DFT results

BaSr2Co2O6 (I4/mmm) by PBE+U → total magnetic moment 0.00 μB per formula unit
CsNpO4 (P21/c) by PBE → total magnetic moment 0.00 μB per formula unit
Ni6 Pt1 Sn1 (P4/mmm, No. 123) by WC (remark: another spin order may be lower) → total magnetic moment 1.93 μB per formula unit
Fe2 Ni3 Pd3 (Pmmm, No. 47) by LDA → total magnetic moment 9.15 μB per formula unit
Mn2FeCl6 (P42/mnm) by PBE+U → total magnetic moment 0.00 μB per formula unit
CrVF6 (R-3) by GAM → total magnetic moment 5.00 μB per formula unit
Cu1 Li1 S1 (R3, No. 146) by HSE06 → total magnetic moment 0.00 μB per formula unit
As1 Mn1 Pt5 (P4/mmm, No. 123) by r2SCAN → total magnetic moment 4.73 μB per formula unit
O9 Tc2 V2 (C2/m, No. 12) by r2SCAN+U → total magnetic moment 0.00 μB per formula unit
1T-ZrTe2 (P-3m1) by r2SCAN+D4 → total magnetic moment 0.00 μB per formula unit
Cr1 Mn1 Te2 (R3m, No. 160) by LDA (remark: another spin order may be lower) → total magnetic moment 8.89 μB per formula unit
As1 In2 P1 (I-42d, No. 122) by r2SCAN+rVV10 → total magnetic moment 0.00 μB per formula unit
full-Heusler TiMn2Al by LDA (remark: doubtful) → total magnetic moment 3.03 μB per formula unit
Cu2 Fe1 In4 (I4/mmm, No. 139) by PBEsol+SOC (remark: not the ground state) → total magnetic moment 1.61 μB per formula unit
Ni1 O5 Sr4 (Pmmn, No. 59) by r2SCAN+U → total magnetic moment 0.00 μB per formula unit
RbCrI3 (C2/c) by r2SCAN+U+rVV10 → total magnetic moment 0.00 μB per formula unit
double perovskite Ca2ScOsO6 by r2SCAN → total magnetic moment 0.00 μB per formula unit
Ni1 Si1 Sm1 (I4_1md, No. 109) by r2SCAN (remark: another spin order may be lower) → total magnetic moment 5.48 μB per formula unit
Zr2Ta3Al (R-3c) by r2SCAN → total magnetic moment 0.00 μB per formula unit
Se3 Y4 Zn1 (I4/mmm, No. 139) by r2SCAN → total magnetic moment 0.00 μB per formula unit
Hg3ScOF7 (P3m1) by r2SCAN+D4 → total magnetic moment 0.00 μB per formula unit
Cl6 K2 Ta1 (I4/mmm, No. 139) by r2SCAN (remark: the magnetic order is undecided) → total magnetic moment 1.00 μB per formula unit
Cs3 F5 Li2 (I4/mmm, No. 139) by r2SCAN → total magnetic moment 0.00 μB per formula unit
Ca1 Cd1 H1 (P4/nmm, No. 129) by r2SCAN → total magnetic moment 0.00 μB per formula unit
KNiF3 (P4/mmm) by HSE06 → total magnetic moment 0.00 μB per formula unit
Co2 O8 Sr1 V2 (R-3, No. 148) by PBE+U → total magnetic moment 0.00 μB per formula unit
UTiNb2O10 (Fddd) by r2SCAN → total magnetic moment 0.00 μB per formula unit
Ga1 Gd1 Rh1 (C2/m, No. 12) by PBEsol (remark: another spin order may be lower) → total magnetic moment 7.02 μB per formula unit
Al1 Br6 In1 Ni1 (P2_1/m, No. 11) by r2SCAN (remark: the magnetic order is undecided) → total magnetic moment 2.00 μB per formula unit
Co2 Fe3 O24 P6 Sb1 (P1, No. 1) by r2SCAN+U → total magnetic moment 1.00 μB per formula unit
Fe1 Ge1 Ir1 Mo1 (F-43m, No. 216) by OFR2 (remark: not the ground state) → total magnetic moment 2.72 μB per formula unit
SmRh2 (Fd-3m) by r2SCAN-L (remark: 4f moments left out) → total magnetic moment 0.00 μB per formula unit